Simulation summary

According to r2SCAN, orthorhombic Y4ZnTe (Pnma) has an enthalpy of formation of -0.6 eV per atom. According to PBEsol, hexagonal LaCuPb (P63mc) has an enthalpy of formation of -0.4 eV per atom. According to r2SCAN, orthorhombic K2ZnSi2O6 (C2221) has an enthalpy of formation of -2.6 eV per atom. According to r2SCAN, ZrTaAg (P4/nmm) has an enthalpy of formation of 0.0 eV per atom. As measured, Na2B8O13 (P21/c) has a formation enthalpy of -5902.8 kJ/mol, or -2.6599 eV/atom (298 K). According to vdW-DF2, monoclinic Na2B8O13 (P21/c) has an enthalpy of formation of -2.6 eV per atom. According to r2SCAN, L1₂-ordered Pt3Ag has an enthalpy of formation of 0.0 eV per atom. According to rev-vdW-DF2, Ruddlesden-Popper Ba3Zr2S7 (P42/mnm) has an enthalpy of formation of -2.0 eV per atom. At the r2SCAN level, monoclinic LaAu3Ge (Cm) shows an enthalpy of formation of -0.6 eV per atom. At the r2SCAN level, a randomly substituted solid solution of Mg0.938Cu0.062O (Fm-3m) shows an enthalpy of formation of -2.8 eV per atom. According to r²SCAN+U, monoclinic Zn3VO5 (C2) has an enthalpy of formation of -1.9 eV per atom. At the r2SCAN level, elpasolite Cs2KYF6 shows an enthalpy of formation of -3.6 eV per atom. According to PBEsol, orthorhombic Rb2Pt3Se2S2 (Fmm2) (superlattice, 1/1 stacking) has an enthalpy of formation of -0.7 eV per atom. According to r2SCAN, tetragonal CrNi5P (P4/mmm) has an enthalpy of formation of -0.2 eV per atom. Experiment gives Mo2C (Pbcn) a formation enthalpy of -52.3 kJ/mol, or -0.181 eV/atom (orthorhombic, 298 K). At the HSE06+D3 level, orthorhombic Mo2C shows an enthalpy of formation of -0.1 eV per atom. According to r2SCAN, YPd7Bi2 (I4/mmm) has an enthalpy of formation of -0.5 eV per atom. At the HSE06 level, tetragonal Ag2BeSiSe4 (I-4) shows an enthalpy of formation of -0.5 eV per atom. In experiments on PbO2 (plattnerite, P42/mnm), the formation enthalpy is -277.4 kJ/mol (298.15 K). At the r2SCAN level, tetragonal PbO2 (I41/amd) shows an enthalpy of formation of -0.9 eV per atom. In experiments on Mg3P2 (Ia-3), the formation enthalpy is -464.6 kJ/mol (298 K, relative to white phosphorus). At the PBEsol level, trigonal Mg3P2 (P-3m1) shows an enthalpy of formation of -0.6 eV per atom. According to PBEsol, monoclinic La3Ru2Si3 (C2/m) has an enthalpy of formation of -0.6 eV per atom. According to r2SCAN, trigonal HgCdZnF6 (P-31c) has an enthalpy of formation of -2.2 eV per atom. At the LDA level, AgHg2BSe4 (I-4) shows an enthalpy of formation of -0.1 eV per atom. According to PBEsol, orthorhombic Rb2CdPb (Cmcm) has an enthalpy of formation of -0.2 eV per atom. At the PBEsol level, tetragonal LaCoGe3 (I4mm) shows an enthalpy of formation of -0.7 eV per atom. At the SevenNet-l3i5 (machine-learned potential) level, Mg5S4Te (I-4) shows an enthalpy of formation of -1.3 eV per atom.